[r2SCAN+DMFT at 600 K with a fixed double counting, paramagnetic] Rh₆CrMo [P-6m2], double counting: fixed, bands: r2scan, kelvin: 600: energy gap from paramagnetic DMFT = 0.0 eV, DMFT local moment m_loc on long timescales = 1.24 μB, DMFT instantaneous local magnetic moment = 2.49 μB
[r2SCAN+rVV10] RuCoSe₂ [P-4m2]: energy of exfoliation = 27.0 meV/Å², E_exfol/atom = 96 meV per atom, monolayer density of states at the Fermi level = 0.36 per eV per atom, Φ_monolayer = 4.05 eV, monolayer thickness t (top to bottom atomic plane) = 2.84 Å
[r²SCAN] In₃Pd₂CoMg₃ [P-62m]: E_f = -0.34 eV/atom
[r2SCAN+rVV10] HgNaCsSe [P4/nmm]: mean atomic volume = 33.6 Å^3/atom
[GGA-PBEsol] Ga₅NAs₄ [R3m]: mean atomic volume = 20.3 Å^3/atom
[r2SCAN+rVV10 with HSE06 band edges] Rb₃Cs₂Br₅ [C2/m], Sr-for-Rb substitution, Wyckoff position 2a at (0, 0, 0), chemical potentials most favourable to the defect: formation energy in the +1 charge state with the Fermi level at the valence band maximum = -4.61 eV, formation energy in the 0 charge state with the Fermi level at the valence band maximum = 0.38 eV
[GGA-PBEsol] PbIn₂ICl₅ [P1] (remark: doubtful): hole conductivity effective mass (directional harmonic mean) = 1.699 m₀
[r2SCAN+rVV10 and r2SCAN] LaCaPS [R3m]: band center of the strongest IR absorption = 229 cm⁻¹, IR intensity of the most intense mode = 1064 km/mol, summed IR intensity ΣI_IR = 2711 km/mol, maximum polar-mode LO frequency ωLO = 324 cm⁻¹
[r²SCAN] Ni₈Sr₃CsGe₂As₆ [P4/mmm]: net magnetic moment μ = 0.00 μ_B/atom
[r2SCAN+rVV10] ZrS₂ [R-3m]: ρ = 3.43 g/cm³, signed distance to the hull of all other phases (positive above) = 26 meV per atom, cohesive energy per atom = 5.81 eV/atom; vs experiment: ZrS2 (P-3m1): cohesive energy 5.98 eV per atom (heats of formation); ZrS2 (hexagonal, P-3m1): density 3.82 g/cm³ (298 K)
[PET-MAD-S 1.6 (machine-learned potential)] AuKCl₂ [P6₃/mmc]: elastic modulus C11 = 14.33 GPa, elastic modulus C12 = 9.22 GPa, elastic modulus C13 = 14.01 GPa, elastic modulus C33 = 36.17 GPa, elastic modulus C44 = -1.07 GPa
[r2SCAN+D3(BJ)] SnSiO₄ [P6₃]: hole conductivity effective mass (directional harmonic mean) = 2.993 m₀, maximum zone-centre vibrational frequency of the computational cell = 1161 cm⁻¹
[HSE] Cu₂ScMg [P4/mmm]: calculated band-gap energy = 0.00 eV
[r²SCAN] Mn₂₃Ho₆ [Fm-3m]: CIELAB lightness L* = 78, CIELAB a* = 0.00, b* value = 7, chroma C* = 7
[r2SCAN+rVV10] BiLa₃Te₃ [R-3]: absolute value of eQV_zz/h at the bismuth nucleus = 30.0 MHz, highest Bi NQR frequency = 5.01 MHz, Vzz(Te) = -3.92 ×10²¹ V/m², tellurium electric field gradient (EFG) asymmetry parameter = 0.84
[r²SCAN] PtRh₂Ni₆ [C2/m]: E_f = -0.02 eV/atom
[r²SCAN] Zn₅IrNi₆ [Immm]: unscreened free-electron (Drude) plasma energy = 3.28 eV, smallest eigenvalue of the unscreened plasma frequency tensor = 3.06 eV, lowest-energy plasmon = 13.30 eV, −ε′/ε″ (633 nm) = 0.59, opaque-surface solar absorptance α_sol = 34 %, visible transmittance T_vis at a film thickness of 10 nm = 25 %
[r2SCAN+U and HSE06] MoY₂CaO₆ [P1]: band center of the strongest IR absorption = 414 cm⁻¹, IR intensity of the most intense mode = 1759 km/mol, summed IR intensity ΣI_IR = 9314 km/mol, maximum polar-mode LO frequency ωLO = 684 cm⁻¹
[r²SCAN] SnAg₂Mg₃ [P4/mmm]: bulk modulus K = 61 GPa
[r2SCAN+rVV10 with HSE06 band edges] CoGa(111) [Pm-3m] deposited on CdS(10-10) [P6₃mc] (remark: this method failed a lab check: a barrier's change between two metals on one substrate): barrier height ΦBn = 0.45 eV, barrier height ΦBp = 1.74 eV
[r2SCAN+rVV10] Sn₂CaS₅ [P-1]: density-of-states mass of conduction electrons = 0.33 m₀, NC (300 K) = 4.7e+18 cm^-3, E_CB2 − E_CB1 = 0.84 eV, effective mass (holes) = 0.95 m₀, hole DOS mass mdh = 3.2 m₀, valence-band effective DOS at room temperature = 1.4e+20 cm^-3
[HSE06+SOC] Ba3CaGe2 [Ibam]: intrinsic carrier concentration at room temperature = 9.6e+15 cm^-3, intrinsic carrier concentration at 600 K = 8.3e+17 cm^-3, intrinsic carrier concentration at 900 K = 5.7e+18 cm^-3
[r2SCAN+rVV10] PaLaSe₄ [P4/mmm]: conduction-band effective mass parallel to the ab plane = 2.8 m₀, electron effective mass along c = 3.2 m₀
[r2SCAN with HSE06 band edges] wurtz-stannite CdLi₂SiS₄, Ag-for-Cd substitution (remark: further charges may be stable): E(-1/0) - E_VBM = 1.32 eV, E_CBM - E(-1/0) = 2.54 eV